Calculated properties

revTPSS run on MnTe [P63/mmc] (remark: other calculations of this phase find no net moment) finished: total spin moment = 2.19 μB/formula unit
DFT-PBE run on TlPO4 [Cmcm] finished: magnetic moment = 0.00 μB/formula unit
r2SCAN+rVV10 run on CaAl₂As₂ [R3̄m] finished: magnetic moment = 0.00 μB per formula unit
r2SCAN+rVV10 run on Ti₂SBr₄ [Cm] finished: total spin moment = 0.00 μB per formula unit
hybrid DFT (HSE06) run on TiO₂-II [Pbcn] finished: net moment per formula unit = 0.00 μB
r2SCAN+rVV10 run on Mg₃P₂ [Ia3̄] finished: total spin moment = 0.00 μB per formula unit
HSEsol run on Cd₃ZnTe₄ [P4̄3m] finished: magnetic moment = 0.00 μB/formula unit
r2SCAN+rVV10 run on TlYCl6 [P21/c] finished: net magnetic moment = 0.00 μB/formula unit
DFT (r2SCAN) run on Pb₂Ac₂O₇ [Fd3̄m] finished: magnetic moment = 0.00 μB/formula unit
DFT (r2SCAN) run on Ag₂₄TeS₇F₈ [R3] finished: net moment = 0.00 μB/formula unit
r2SCAN+U run on In₃UI₂Br₆ [C2/m] finished: M_tot = 0.00 μB per formula unit
DFT (LDA) run on TiMnS₄ [P2/m] (remark: other calculations of this phase find no net moment) finished: total spin moment per formula unit = 2.83 μB